Simulation summary

* BeMg₃Te₄ [P4̄3m, #215]: DFT (PBEsol) heat of formation -0.7 eV atom⁻¹
* Tl₂SBr₃Cl₃ [Fmm2, #42]: DFT (PBEsol) heat of formation -0.6 eV atom⁻¹
* Pd₃P₂S₈ (palladium thiophosphate) [P3̄m1, #164]: hybrid DFT (HSE06) heat of formation -0.4 eV atom⁻¹
* CaZn₃Al [I4mm, #107]: DFT (r2SCAN) heat of formation -0.2 eV atom⁻¹
* Ga₂BiSb₂ [Cmc2₁, #36]: DFT (r2SCAN) heat of formation -0.1 eV atom⁻¹
* Cs₂NaAlBrF₅ [I4mm, #107]: r2SCAN+D3(BJ) heat of formation -3.1 eV atom⁻¹
* TiPtS₃Se [P3m1, #156]: rVV10 heat of formation -0.9 eV atom⁻¹
* Lu3HfV3OsB16 [Pm]: hybrid DFT (HSE06) heat of formation -0.8 eV atom⁻¹